First-principles data

* IrSF [Pnma]: r2SCAN+rVV10 computed direct band gap 1.40 eV
* Sn$_{3}$Ca$_{4}$O$_{10}$ [Cmce]: r2SCANh computed direct band gap 4.22 eV, D$_{calc}$ 4.583 g/cc, formation energy ΔE$_{cp}$ relative to the most competing phases 237 meV per atom
* C14H10BrNS [P-1]: r2SCAN+rVV10 computed direct band gap 3.51 eV
* CuErBaS$_{3}$ [Cmcm]: hybrid DFT (HSE06) (remark: 4f levels left out) computed direct band gap 2.33 eV